## Ga2SiO5 in Pnma, carriers: electrons
HSE results
minimum direct CB1–CB2 splitting near the CBM (HSE06, up to 5 eV): 2.55 eV

## KCu2NbS4 in Ama2, carriers: both
HSE results
minimum direct CB1–CB2 splitting near the CBM (HSE06, up to 5 eV): 0.01 eV
minimum effective mass of holes over all directions at the HSE06 level: 0.65 m_0
HSE06 hole effective mass along the heaviest direction: 3.03 m_0
assured hole density-of-states effective mass (HSE06): 1.41 m_0
hole Fermi surface complexity factor (HSE06): 1.4
assured valence-band Fermi surface complexity factor Nv*K* from HSE06: 1.1

## Zn2GaPN4 in I-4
HSE results
minimum direct CB1–CB2 splitting near the CBM (HSE06, up to 5 eV): 0.75 eV